{"compound": "LuInN2", "space_group": "P3m1", "system": "temperature: 300", "method": "DFT (r2SCAN)", "lattice thermal conductivity along [001] at 300 K obtained by solving the BTE with r2SCAN force constants [W/m·K]": 13.47}
{"compound": "aluminum arsenate (AlAsO₄)", "space_group": "Cmmm, #65", "system": "temperature: 300, grain: 20", "method": "DFT (r2SCAN)", "lattice thermal conductivity along [001] at 300 K obtained by solving the BTE with r2SCAN force constants [W/m·K]": 68.36}
{"compound": "ZnGa2GeP4", "space_group": "I-4", "system": "temperature: 300", "method": "DFT (r2SCAN)", "lattice thermal conductivity along [001] at 300 K obtained by solving the BTE with r2SCAN force constants [W/m·K]": 56.18}
{"compound": "La3TaO7", "space_group": "Pnma", "system": "temperature: 300", "method": "DFT (r2SCAN)", "lattice thermal conductivity along [001] at 300 K obtained by solving the BTE with r2SCAN force constants [W/m·K]": 1.43}